DFT results

In the lab, CaCO3 (R-3c) shows a cohesive energy of 2849.3 kJ/mol (298 K, enthalpy of atomisation at 298.15 K). In the lab, CaCO3 (trigonal (marble), R-3c) shows a density of 2.71 g/cm³. With DFT (r2SCAN), we obtain for CaCO3 (P21) an energy above hull (E_hull) of 15 meV/atom, an E_coh per atom of 6.06 eV atom⁻¹ and a ρ of 2.80 g/cc.

With r²SCAN+rVV10, we obtain for CuTaSe2 (Pnnm) a ρ of 9.10 g/cc, a decomposition energy ΔEd (compound minus competing phases) of 84 meV/atom and an E_coh per atom of 5.05 eV atom⁻¹.